Simulation summary

Cs3Tl5 (Cmcm)
functional: r2SCAN+rVV10
highest plasma frequency: 2.02 eV
ratio of the highest to the middle plasma frequency: 1.2

hexagonal CaIr₃B₄ (P6₃/m)
functional: r2SCAN+rVV10
highest plasma frequency: 4.16 eV
ratio of the highest to the middle plasma frequency: 3.4